First-principles data

Task: estimate the PET-OMat-S (machine-learned potential) result for Ga5NAs3Sb (space group R3m, #160).
Answer: unit cell volume (hexagonal axes, 30 atoms) 674.8 Å³

Task: estimate the GGA-PBEsol result for InBPAs (space group Pmm2, #25).
Answer: unit cell volume 74.78 Å³ and number of formula units Z 1

Task: estimate the r²SCAN result for tripotassium orthovanadate (K3VO4) (space group I-42m, #121).
Answer: cell volume 296.0 Å³, number of atoms in the cell 16 and volume per atom 18.50 Å³

Q: What does r²SCAN give for MnRhNiPb (space group F-43m)?
A: The unit cell volume is 248.2 Å³ and the number of atoms in the cell is 16.

Task: estimate the rev-vdW-DF2 result for YInS3 (space group Cm).
Answer: volume of the conventional unit cell (Z = 2) 252.7 Å³

Task: estimate the r²SCAN result for Ra2CmTaO6 (space group Fm-3m, #225).
Answer: cell volume V (40 atoms) 649.6 Å³

Task: estimate the MACE-MPA-0+D3(BJ) (machine-learned potential) result for 3C-carborundum.
Answer: volume of the conventional unit cell (Z = 4) 82.66 Å³

Task: estimate the PET-OMat-S (machine-learned potential) result for NbRuTiN3 (space group P3m1, #156).
Answer: volume of the conventional unit cell 61.46 Å³, number of atoms in the cell 6 and volume per atom 10.24 Å³

Task: estimate the r²SCAN result for Pb4CdZnSr4O2S12 (space group P-4, #81).
Answer: unit cell volume 633.1 Å³ and number of formula units Z 1

Q: What does PET-OMat-S (machine-learned potential) give for GaNi2Ti (space group P4/mmm, #123)?
A: The volume of the unit cell is 52.17 Å³ and the number of atoms in the cell is 4.

Q: What does PET-MAD-S 1.6 (machine-learned potential) give for MgNaP (space group P4/nmm, #129)?
A: The conventional cell volume is 127.4 Å³ and the number of formula units Z is 2.

Task: estimate the r²SCAN result for In9Pd4Tb11 (space group Cmmm, #65).
Answer: unit cell volume 1180 Å³ and number of atoms in the cell 48

Task: estimate the GGA-PBEsol result for NiRhLaP2 (space group I-4m2, #119).
Answer: volume of the unit cell 157.0 Å³ and number of formula units Z 2

Task: estimate the PW91 result for Ni2SO (space group P4/mmm, #123) (remark: doubtful).
Answer: unit cell volume 45.34 Å³, number of atoms in the cell 4 and volume per atom 11.33 Å³

Task: estimate the r²SCAN result for B2 ZnTi (space group Pm-3m, #221).
Answer: unit-cell volume 30.46 Å³, number of formula units Z 1 and volume per atom 15.23 Å³

Q: What does HSE12 give for NbMn2MgO6 (space group P1, #1)?
A: The unit cell volume is 109.2 Å³, the number of atoms in the cell is 10 and the volume per atom is 10.92 Å³.